Calculated properties

Calculations on KSrRhNbO6 in Fdd2 (double counting: following, bands: pbesol, kelvin: 600) with PBEsol+DMFT at 600 K, paramagnetic yield a paramagnet's gap by DMFT of 0.0 eV, a mass enhancement by DMFT of 1.70, an electronic heat capacity coefficient γ by DMFT, per formula unit of 30.9 mJ/(mol K²), a paramagnet's largest lasting local moment along one axis by DMFT of 0.53 μB and a largest instantaneous local moment along one axis by DMFT of 1.39 μB. Calculations on the Mg-Au-Al compound Mg$_2$Au$_8$Al in Immm with r2SCAN yield a field gradient Vzz (Mg) of -1.34 ×10²¹ V/m², a field gradient's asymmetry (Mg) of 0.13, a quadrupole coupling size (Mg) of 6.45 MHz, a highest NQR line (Mg) of 1.93 MHz, a field gradient Vzz (Al) of 3.01 ×10²¹ V/m² and a field gradient's asymmetry (Al) of 0.22. With LC-ωPBE, we obtain for COS in R3m a calculated smallest direct gap of 11.93 eV. With HSE06, we obtain for the bismuth oxide BiO$_2$ in C2/c (remark: doubtful: this method may have relaxed the cell to another structure than the given one; without LO-TO splitting) a top optical phonon of 699 cm-1. Calculations on a (1 0 2)-oriented surface of gallium aluminum oxide GaAlO$_3$ in Pna2$_1$ with r2SCAN+rVV10 yield a surface energy of 1.83 J/m2. Calculations on γ-Mg$_2$GeO$_4$ with the RPA on the bulk modulus (on r2SCAN's orbitals) yield a bulk modulus by the RPA of 178 GPa. Measurements on it find a bulk modulus of 179 GPa (spinel, single crystal, 298 K, adiabatic). Calculations on the Mg-Fe-Sn compound MgFeSn in P4/nmm (+−+− spin arrangement) with PBEsol+SOC yield a net moment of 0.00 μB/atom. Calculations on Rb$_5$NaS$_2$Te in P4/mmm with SevenNet-l3i5 (machine-learned potential) yield a bulk modulus of 14 GPa. With r2SCAN+U shifted to the HSE06 gap, we obtain for the calcium scandium molybdenum oxide Ca$_2$ScMoO$_6$ in P2$_1$/c a refractive index at long wavelengths of 2.25, an electronic permittivity of 5.05, a refractive index at 589 nm of 2.03, a birefringence at long wavelengths of 0.061, a birefringence at 589 nm of 0.107 and an onset of direct absorption at 1 per μm of 1.78 eV. With r2SCAN, we obtain for the barium hafnium nitride BaHfN$_2$ in I-42d an energy of formation of -1.58 eV/atom. With r2SCAN+D3(BJ), we obtain for the potassium fluoride KF$_5$ in I4$_1$/amd a hole mass (harmonic mean over directions) of 0.539 m_e. With PET-OMat-S (machine-learned potential), we obtain for the Mn-Pt compound Mn$_5$Pt in Cmmm a volume of 12.8 Å³/atom. With r2SCAN+U, we obtain for Ca$_3$Fe$_2$Si$_4$O$_{14}$ in C2/c a nearest neighbours (Si–O) of 1.60 Å, a nearest neighbours (Fe–O) of 1.88 Å and a nearest neighbours (Ca–O) of 2.23 Å. Calculations on the calcium zinc silicide CaZn$_4$Si$_3$ in P4/mmm with r2SCAN yield a permittivity at 633 nm (ε1) of 11 and a permittivity at 633 nm (ε2) of 30. With HSE06, we obtain for Ce2NpN2Se2 in C2/m a calculated least direct gap of 1.04 eV. Calculations on Cd$_4$Zn$_4$Se$_7$Te in P3m1 (+2.25% shear, axes [11-20] and [0001]) with MACE-MPA-0+D3(BJ) (machine-learned potential) yield an energy relative to the unstrained cell of 0.457 meV/atom and a shear stress of 0.243 GPa. Calculations on the potassium titanium fluoride K$_2$TiF$_8$ in C2/m with r2SCAN yield a hole mass (along b) of 7.2 m_e and a hole mass (at 8° from a) of 7.3 m_e. Calculations on a (0 0 1)-oriented surface of Ca-Ni-Ag compound Ca$_3$NiAg in P2$_1$/m (Ca-terminated, with Ag beneath) with r2SCAN yield an outer atoms move out from slab middle (Ca) of 0.05 Å. Calculations on C$_{23}$H$_{14}$Br$_2$O in P-1 with r2SCAN+rVV10 yield an electrons per atom (filled shells, Br 4p) of 5.0 and a band centre from the valence band top (filled shells, Br 4p) of -2.62 eV. Calculations on LiNiAcF6 in P312 with r2SCAN+U yield a magnetisation of 0.19 T. Calculations on the cadmium aluminum selenide Cd$_3$Al$_2$Se$_6$ in R3 with HSE06 yield a calculated band gap of 2.41 eV. Calculations on the Zr-Cu-In compound ZrCu$_2$In in Pmmm with PBEsol yield a bulk modulus of 115 GPa. Calculations on the copper iridium fluoride CuIrF$_6$ in P-1 with r2SCAN+U yield an other spins edge below the valence band top of 0.24 eV and an other spins edge above the conduction band bottom of 2.15 eV. With r2SCAN+U+rVV10, we obtain for MnGa2Cl8 in Pc an elastic constant (C44) of 8.5 GPa, an elastic constant (C55) of 9.4 GPa, an elastic constant (C66) of 7.3 GPa, an elastic constant (C15) of 2.1 GPa, an elastic constant (C25) of -1.3 GPa and an elastic constant (C35) of -0.4 GPa. Calculations on Ga4AlP4Sb in Imm2 (-3% biaxial strain in the (001) plane) with MACE-MPA-0 (machine-learned potential) (remark: without LO-TO splitting) yield a top optical phonon of 435 cm-1. With r2SCAN + SOC, we obtain for hole carriers in potassium mercury antimonide KHgSb in P6$_3$/mmc (remark: The undoped crystal's own electrons and holes change the coefficient by 10 μV/K or more up to 10¹⁸ per cm³ at 300 K, up to 10²⁰ at 600 K and up to 10²⁰ at 900 K, and the second set's often at heavier doping and lower temperature too. Those values, of which some even have their sign reversed, hang on the gap, and on giving electrons and holes the same relaxation time. r2SCAN usually makes a gap too narrow. HSE06 gives these bands a gap of 0.29 eV) a highest power factor over relaxation time (300 K) of 10 ×10¹⁰ W/(m K² s), a highest power factor over relaxation time (600 K) of 21 ×10¹⁰ W/(m K² s) and a highest power factor over relaxation time (900 K) of 37 ×10¹⁰ W/(m K² s). With r2SCAN, we obtain for the strontium calcium tin nitride Sr$_4$Ca$_3$Sn$_3$N$_2$ in Cmmm a states at the Fermi level per eV per atom of its element (Sr 4d) of 0.079, a states at the Fermi level per eV per atom of its element (Ca 3d) of 0.028, a states at the Fermi level per eV per atom of its element (Sn 5s) of 0.034, a states at the Fermi level per eV per atom of its element (Sn 5p) of 0.21 and a states at the Fermi level per eV per atom of its element (N 2p) of 0.035. Calculations on the Cr-Fe compound Cr$_5$Fe in Cmmm with r2SCAN + SOC yield a magnetic hardness parameter of 0.66, a bound on the energy product of 20 kJ/m³ and a spin magnetisation of 0.31 T. With r2SCAN+rVV10, we obtain for Si-Al-O glass (cation ratio Si:Al = 63:37) (remark: a learned potential made the glass) a harmonic heat capacity (500 K) of 0.985 J/(g K) and a harmonic heat capacity (600 K) of 1.05 J/(g K). With PET-OMAD-S (machine-learned potential), we obtain for LaAlSeS in Pm (-1.6% equibiaxial strain in (001)) a lowest optical phonon at the zone centre (negative if imaginary) of 106.3 cm⁻¹. Calculations on K2Pa2USe6 in C2/m with HSE06 yield a calculated band gap of 0.00 eV. Calculations on In$_5$GaP$_4$Sb$_2$ in Pmm2 (-1.6% equibiaxial strain in (010)) with MACE-MPA-0 (machine-learned potential) yield a volume of 28.0 Å³/atom.